Computed values

When MgGa<sub>2</sub>Cl<sub>8</sub> (space group #15) is calculated with r2SCAN+rVV10, the unit cell volume (Z = 4) is 1114 Å³ and the volume per atom is 25.32 Å³.